Computed values

compound	space group	functional	result
Ta2Te	P4/nmm	r2SCAN+rVV10	K0 73 GPa
C4H20N18O2	P-1	HSE06	calculated band-gap energy 5.52 eV